Calculated properties

Calculations on Zn2Co4La3 (space group C2/m) with DFT-r2SCAN yield a unit-cell volume of 358.0 Å³, a number of atoms in the cell of 18 and a volume per atom of 19.89 Å³.
Calculations on Rb5Sb4 (space group C2/m) with r²SCAN+rVV10 yield a cell volume V of 776.0 Å³ and a number of formula units Z of 2.